Calculated properties

When tetraarsenic triselenide (As₄Se₃) (R3̄m) (pressure: 1.5 GPa) is calculated with LDA, the lowest zone-center optical phonon frequency (negative if imaginary) is 50.39 1/cm.